{"compound": "monoclinic Ba2ZnSbP", "space_group": "P21/m", "system": "holes in the valence band", "method": "r²SCAN + spin-orbit coupling", "remark": "The undoped crystal's own electrons and holes change the coefficient by 10 μV/K or more up to 10¹⁸ per cm³ at 600 K and up to 10¹⁹ at 900 K, and the second set's often at heavier doping and lower temperature too. Those values hang on the gap, and on giving electrons and holes the same relaxation time. r2SCAN usually makes a gap too narrow. HSE06 gives these bands a gap of 0.92 eV", "highest power factor over relaxation time (300 K) [×10¹⁰ W/(m K² s)]": 4.9, "highest power factor over relaxation time (600 K) [×10¹⁰ W/(m K² s)]": 13, "highest power factor over relaxation time (900 K) [×10¹⁰ W/(m K² s)]": 18}
{"compound": "trigonal W2TeSeS2", "space_group": "P3m1", "method": "r²SCAN+rVV10", "shear modulus [GPa]": 38.9, "Young's modulus [GPa]": 94.3, "Poisson ratio": 0.21, "density [g/cm³]": 8.65, "hydrostatic bulk modulus [GPa]": 40.8, "universal anisotropy index": 4.6}
{"compound": "hexagonal ZrPtGa", "space_group": "P63/mmc", "method": "DFT-HSE06", "lowest optical phonon at the zone centre (negative if imaginary) [cm⁻¹]": 45.82}
{"compound": "tetragonal TiAl3(101) contact to layered LiNbO2(0001)", "method": "r²SCAN+rVV10 with HSE06 band edges", "remark": "this method failed a lab check: a barrier's change between two metals on one substrate", "electron barrier [eV]": 2.18, "hole barrier [eV]": 0.183}
{"compound": "orthorhombic ZnSiO3", "space_group": "Ibam", "expt.": "ZnSiO3 (ilmenite, R-3): density 5.253 g/cm³ (X-ray density, powder X-ray diffraction)", "method": "DFT-r2SCAN", "remark": "elastically unstable", "density [g/cm³]": 3.80}
{"compound": "cubic Zn4P6N12Te", "space_group": "I-43m", "system": "electrons in the conduction band", "method": "HSE06 + spin-orbit coupling", "Seebeck coefficient at 600 K (doping 1e+18 per cm³) [μV/K]": -670, "Seebeck coefficient at 600 K (doping 1e+19 per cm³) [μV/K]": -472, "Seebeck coefficient at 600 K (doping 1e+20 per cm³) [μV/K]": -277, "Seebeck coefficient at 600 K (doping 1e+21 per cm³) [μV/K]": -109}
{"compound": "trigonal TaW2Se2S4", "space_group": "P3m1", "method": "r²SCAN+rVV10", "spin polarisation of current [%]": -39}
{"compound": "ScAl3 on top of GaAs(001)", "method": "r²SCAN with HSE06 band edges", "remark": "this method failed its lab check", "electron barrier [eV]": 0.56, "hole barrier [eV]": 0.66}
{"compound": "monoclinic La8RhGa2", "space_group": "C2/m", "method": "DFT-r2SCAN", "elastic constant (C44) [GPa]": 21.3, "elastic constant (C55) [GPa]": 8.4, "elastic constant (C66) [GPa]": 21.6, "elastic constant (C15) [GPa]": -1.9, "elastic constant (C25) [GPa]": 1.3, "elastic constant (C35) [GPa]": -5.9}
{"compound": "VRh2Pt", "space_group": "Amm2", "method": "DFT-r2SCAN", "volume [Å³ per atom]": 14}
{"compound": "orthorhombic HgPbP14", "space_group": "Pnma", "system": "vacant mercury site (Va(Hg))", "method": "r²SCAN with HSE06 band edges", "remark": "further charges may be stable", "zero phonon line (electron capture at charge 0) [eV]": 1.07, "relaxation energy (electron capture at charge 0) [eV]": 0.55, "mean phonon energy (electron capture at charge 0) [meV]": 17, "lower bound on the Huang Rhys factor (electron capture at charge 0)": 31.9, "classical barrier to nonradiative capture (electron capture at charge 0) [eV]": 0.13, "emission peak if radiative (electron capture at charge 0) [eV]": 0.53}
{"compound": "cubic Cs2RbCdF6", "space_group": "Fm-3m", "method": "DFT-r2SCAN", "reflectance (450 nm) [%]": 0.0, "reflectance (550 nm) [%]": 16, "reflectance (633 nm) [%]": 8, "reflectance (650 nm) [%]": 6}
{"compound": "Si0.0625Ge0.9375/Si0.53125Ge0.46875 on Si0.25Ge0.75(001)", "method": "HSE06 + spin-orbit coupling", "electron barrier from the first layer into the second [eV]": -0.338, "hole barrier from the first layer into the second [eV]": 0.367, "calculated first layer's gap [eV]": 0.778, "calculated second layer's gap [eV]": 0.807}
{"compound": "tetragonal CaCoN", "space_group": "P42/mmc", "system": "at 600 kelvin", "method": "DFT-r2SCAN", "median free path (heat carriers) [nm]": 11, "median speed (heat carriers) [km/s]": 3.8, "median lifetime (heat carriers) [ps]": 3.1}
{"compound": "monoclinic Y4CPSe2", "space_group": "P2/m", "method": "DFT-r2SCAN", "field gradient Vzz (C) [×10²¹ V/m²]": 0.14, "field gradient's asymmetry (C)": 0.94, "field gradient Vzz (P) [×10²¹ V/m²]": 0.55, "field gradient's asymmetry (P)": 0.12}
{"compound": "trigonal Pr2O2Se(01-11)/tetragonal AlInP2(001) [zincblende (100)] stack", "method": "r²SCAN+rVV10", "work of separation [J/m²]": 0.90, "shortest distance across [Å]": 2.17, "interface dipole [eV]": -0.72}